Compound; Space group; System; Functional; Remark; Result; experiment
Y3Fe2Cd; P4/mmm; on the lattice of Y3Fe2Zn; PET-OMat-S (machine-learned potential); -; lowest optical phonon at the zone centre (negative if imaginary) 56.40 cm⁻¹; -
tetragonal ordered AlP0.4As0.6; I-4m2, No. 119; at a pressure of 2 GPa; RS-DDH; -; "reflectance at 589 nm 23.85 %; refractive index at 589 nm 2.909; extinction coefficient at 589 nm 0.000; refractive index at 193 nm 2.103; extinction coefficient at 193 nm 3.089"; -
rhombohedral Zn2In2S5; R3m, No. 160; electrons in the conduction band; HSE06 with spin–orbit coupling; -; "highest power factor over relaxation time (300 K) 1.7 ×10¹⁰ W/(m K² s); highest power factor over relaxation time (600 K) 4.5 ×10¹⁰ W/(m K² s); highest power factor over relaxation time (900 K) 7.4 ×10¹⁰ W/(m K² s)"; -
rhombohedral Ba2OsBiO6; R-3, No. 148; [1-100] axis strained by +1.5%, remaining dimensions unchanged; MACE-MPA-0 (machine-learned potential); not the ground state; lowest optical phonon at the zone centre (negative if imaginary) 50.97 cm⁻¹; -
La2GeSi3; Fmmm; -; DFT-r2SCAN; -; "absorption of a small sphere in water (400 to 700 nm) 19 μm²/μm³; absorption of a small sphere in water (700 to 1350 nm) 4.3 μm²/μm³"; -
Pd8ZnBi2; C2/m; -; DFT-r2SCAN; -; states at the Fermi level 0.42 per eV per atom; -
beta-GaO(OH); -; -; r2SCAN shifted to the HSE06 gap; -; "refractive index at 589 nm (along a) 1.85; refractive index at 589 nm (along b) 1.87; refractive index at 589 nm (along c) 1.85"; "GaO(OH) (orthorhombic, Pnma): refractive index 1.84; GaO(OH) (Pnma): refractive index 1.827 (at 589 nm)"
m-HfO2; -; Sn incorporated on the Hf sublattice (SnHf); r2SCAN with HSE06 band edges; further charges may be stable; emission width at 300 K (hole capture at charge -2) 0.64 eV; -